Calculated properties

Crystal & Symmetry & Case & Method & Result \\
\hline
Cs2CaBr2I2 & I4/mmm, tetragonal & - & PET-OMat-S (machine-learned potential) & bulk elastic modulus 12 GPa \\
Ba2Cu3AuSb4 & P-4m2 & - & r2SCAN & interband part of Im ε(ω) at a photon energy of 0.5 eV 47; interband part of Im ε(ω) at a photon energy of 0.75 eV 26; interband part of Im ε(ω) at a photon energy of 1 eV 12; interband part of Im ε(ω) at a photon energy of 1.25 eV 6.4; interband part of Im ε(ω) at a photon energy of 1.5 eV 5.3; interband part of Im ε(ω) at a photon energy of 2 eV 11 \\
Zr-Mn-Al compound ZrMn5Al & Pnma, orthorhombic & - & r2SCAN & magnetization M 0.29 μ_B/atom \\
TaMo3 & Fm-3m & - & WC & volume 15.9 Å^3/atom \\
bismuth nickel aluminum oxide Bi2NiAlO6 & R3, rhombohedral & evaluated at temperature T = 600 K & r2SCAN+U & Λ_median of heat-carrying phonons 23 nm; v_median of heat-carrying phonons 2.5 km/s; median lifetime of heat-carrying phonons 8.1 ps \\
yttrium vanadium fluoride YVF5 & C2/c, monoclinic & - & r2SCAN+U & Y-site V_zz -8.80 ×10²¹ V/m²; Y quadrupolar asymmetry parameter η_Q 0.29; V-site V_zz 3.40 ×10²¹ V/m²; V quadrupolar asymmetry parameter η_Q 0.77; magnitude of C_Q(V) 4.27 MHz; highest ν_NQR(V) 0.857 MHz \\
orthorhombic PbZrO3(100)/orthorhombic LaScO3(001) heterojunction & - & - & r2SCAN+rVV10 with HSE06 band edges & valence band discontinuity ΔE_v (positive if higher in the film) 1.91 eV; conduction band discontinuity ΔE_c (positive if higher in the film) -0.399 eV \\
RuOF & P3m1, trigonal & - & rVV10 & lowest zone-centre optic mode frequency (negative when imaginary) 316.2 cm-1 \\